Simulation summary

tetragonal EuNi2SiP in I4mm by DFT (r2SCAN) -> plasma frequency 3.32 eV, r.m.s. Fermi speed 3.03 ×10⁵ m/s, interconnect figure of merit ρλ 14.6 ×10⁻¹⁶ Ω m², lowest plasma frequency ωp 3.15 eV, largest principal plasma frequency 3.64 eV, ρ0λ along the best axis 12.1 ×10⁻¹⁶ Ω m²
Cd5SeS4 in R3m, Na on Cd's site by r2SCAN+rVV10, against HSE06's band edges -> depth of the deepest CTL from the closest band edge 0.45 eV, dopant acceptor ionization energy EA − EV 0.45 eV
tetragonal Ti2FePdPt2Al2 in P-4m2 by DFT (r2SCAN) -> cell volume per atom 14.5 Å³ per atom
trigonal YCrTeO6 in P-31c by r2SCAN+SOC -> chromium orbital moment m_orb for the [−0.02 0 1] spin direction -0.026 Bohr magnetons, chromium orbital moment m_orb for the [1 0 0.01] spin direction -0.025 Bohr magnetons
Gd2Ti2O7(100)/cubic BN(100) interface by r2SCAN+rVV10 with HSE06 band edges (remark: 4f levels left out) -> valence band step from BN to Gd2Ti2O7 -2.77 eV, conduction band step from BN to Gd2Ti2O7 -4.07 eV
orthorhombic K4Ag2AsP in Amm2 by r2SCAN+rVV10 -> formation energy relative to the convex hull 1 meV/atom, cohesive energy per atom 2.54 eV/atom, density 3.52 g/cm3
NiPdP4 in P21/c, (010) surface by the study of adsorption in HSE06 (starting from r2SCAN+rVV10's structures) -> HSE06 adsorption energy of CO -0.30 eV
monoclinic CaPt3Si2 in C2/m by DFT (r2SCAN) -> B0 157 GPa
tetragonal MoNi4 in I4/m by DFT (PBEsol) -> near-Fermi-level density of states (DOS, window half-width ≈ 0.2 eV) 1.030 states/eV per atom
orthorhombic SrMg10Zn2 in Fmmm by DFT (r2SCAN) -> density of states at the Fermi energy 0.37 per eV per atom
orthorhombic Li4Ba3Bi4 in Immm by r2SCAN+rVV10 -> imaginary part of the dielectric constant due to interband transitions at 3 eV 16, imaginary part of the dielectric constant due to interband transitions at 5 eV 6.5
Nb9VO25 in I-4, holes by HSE06+SOC (remark: The holes are so heavy that they may hop rather than move in bands, which the calculation assumes) -> maximum PF/τ at 900 K 11 ×10¹⁰ W/(m K² s)
orthorhombic Rb3Eu(BO3)2 in Pnnm by DFT (r2SCAN) -> me* along c 5.8 m₀, electron effective mass along the b axis 7.2 m₀, electron mass parallel to the a-axis 12 m₀
trigonal GePtS2Te2 in P-3m1 by DFT (r2SCAN) (remark: doubtful: it includes the strain energy of another functional's geometry) -> heat of formation -0.22 eV/atom
triclinic Li8Ta2O9 in P-1, tantalum on the lithium site, atomic position 2i: 0.29, 0.63, 0.05 by r2SCAN with HSE06 band edges (remark: further charges may be stable) -> unpaired electron number in the q = +4 state 0.00, unpaired electron number in the q = +2 state 0.00, unpaired electron number in the q = 0 state 0.00, unpaired electron number in the q = -1 state 1, unpaired electron number in the q = -2 state 0.00
AlCo3Ge2 in P6/mmm by DFT (PBEsol) -> cell volume per atom 13.4 Å³ per atom
HfZn in P4/nmm by WC -> near-Fermi-level density of states (DOS, window half-width ≈ 0.2 eV) 0.685 states/eV per atom, average electron speed at the Fermi level 3.442 10⁵ m/s
trigonal Ba2SrO3 in P-3m1 by DFT (r2SCAN) -> 1D u_rms(Ba) at 298 K 0.092 Å, 1D u_rms(Sr) at 298 K 0.088 Å, 1D u_rms(O) at 298 K 0.106 Å
monoclinic Ag7Ga5 in C2/m by DFT (r2SCAN) -> hyperbolic bandwidth 0.00 eV, mean imaginary part of the interband dielectric function from 800 to 2500 nm 64
BaCaAuBi in F-43m by r2SCAN+rVV10 and r2SCAN -> second-order elastic constant C11 79.6 GPa, second-order elastic constant C12 20.9 GPa, second-order elastic constant C44 5.1 GPa
triclinic Fe3TiV2(PO4)6 in P1 by r2SCAN+U -> P 3p PDOS per atom integrated over occupied states 1.0, P 3p-band center vs. VBM (occupied states) -7.24 eV, O 2p PDOS per atom integrated over occupied states 5.1, O 2p-band center vs. VBM (occupied states) -5.01 eV
monoclinic TaV2Te6 in C2/m by r2SCAN+rVV10 -> abs(m_spin) on V (SOC) 1.75 Bohr magnetons
rhombohedral Ag6NiF8 in R-3 by r2SCAN+U -> G 16.0 GPa, E 45.0 GPa, Poisson coefficient 0.40, density 6.98 g/cm3, bulk modulus B 78.2 GPa, universal anisotropy index (5G_V/GR + KV/KR − 6) 0.70
sinoite (disilicon dinitride oxide), phosphorus dopant on a nitrogen site, at the chemical potential limit most favorable to the defect by r2SCAN with HSE06 band edges (remark: further charges may be stable) -> ΔHf (EF = E_VBM + Eg/2) 2.18 eV
CsAg3Hg2SnAs4Se12 in C2, temperature: 300 by Boltzmann equation in PET-MAD, on a structure that the potential relaxed and DFT didn't -> MLIP-BTE average phonon linewidth normalized by frequency at 300 K 8.80 %
Ba2LaRu0.75Bi0.25O6 in P-1, disordered solid solution by DFT (r2SCAN) -> mixing enthalpy 4.4 meV/atom, ΔH_mix/[x(1 − x)] 0.232 eV per shared site, density 6.62 g/cm3, relative excess volume V^E/V_Vegard -0.1 %
NaBaTeF in P4/nmm by DFT (r2SCAN) -> calculated band-gap energy 3.20 eV
K2SmMoO4(PO4) in Ibca by DFT (r2SCAN) -> largest phonon frequency in the Brillouin zone 1142 cm-1, average phonon frequency 382 cm-1, TD derived from the average phonon frequency 732 K, largest phonon band gap 143 cm-1, phonon zero-point energy EZP 71.0 meV/atom, specific heat cv at 298 K 0.496 kJ/(kg K)
V2IrN in R3m by DFT (r2SCAN) -> imaginary part of the dielectric constant due to interband transitions at 0.5 eV 89, imaginary part of the dielectric constant due to interband transitions at 0.75 eV 64, imaginary part of the dielectric constant due to interband transitions at 1 eV 50, imaginary part of the dielectric constant due to interband transitions at 1.25 eV 37, imaginary part of the dielectric constant due to interband transitions at 1.5 eV 40, imaginary part of the dielectric constant due to interband transitions at 2 eV 39
eulytite (bismuth orthosilicate) by DFT (r2SCAN) (remark: signs depend on the cell's orientation) -> electronic contribution to the electro-optic coefficient r41 -0.34 pm/V
orthorhombic Cs2AuAs in Cmcm by DFT (PBEsol) -> B0 18 GPa
monoclinic boron(III) fluoride in P21/c by DFT (r2SCAN) -> heat of formation -3.00 eV/atom